Simulation summary

At the DFT-r2SCAN level, rhombohedral Al10ZnO16 (R3m) shows a unit-cell volume (hexagonal axes) of 750.1 Å³ and a number of formula units Z of 3.
At the N12 level, Al3PBiSb (P3m1) shows a conventional cell volume of 316.1 Å³, a number of formula units Z of 2 and a volume per atom of 26.34 Å³.